First-principles data

Crystal, Space group, Theory, Result
RhTe6Br3, R-3c, r2SCAN+rVV10, Cv(50 K) 120 J/(mol K); Cv(100 K) 197 J/(mol K); Cv(200 K) 234 J/(mol K); Cv(298 K) 242 J/(mol K); Cv(600 K) 248 J/(mol K); Cv(1000 K) 249 J/(mol K)
monoclinic intermetallic Ag2In8Ga, C2/m, r2SCAN, cohesive energy Ec 2.51 eV atom⁻¹; N(EF) 0.36 per eV per atom; unrenormalized Sommerfeld coefficient γ0 9.3 mJ/(mol K²); ρ 7.42 g/cm³
monoclinic intermetallic Mo2Rh3Pt3, Pm, r2SCAN, formation energy relative to the convex hull 43 meV atom⁻¹; cohesive energy Ec 5.84 eV atom⁻¹; N(EF) 1.19 per eV per atom; unrenormalized Sommerfeld coefficient γ0 22.40 mJ/(mol K²); ρ 15.42 g/cm³; formation energy with SOC -0.259 eV atom⁻¹
monoclinic strontium calcium manganese oxide (Sr3Ca5Mn8O23), Pm, r2SCAN+U, formation energy relative to the convex hull 50 meV atom⁻¹; N(EF) 0.06 per eV per atom; unrenormalized Sommerfeld coefficient γ0 5.5 mJ/(mol K²); ρ 4.88 g/cm³